Computed values

* Re4AsS8Br2 (space group P-1): r2SCAN+rVV10 magnetic moment per formula unit 0.00 μB
* EuRh2GeSi (space group I4mm): r2SCAN net moment m per formula unit 6.97 μ_B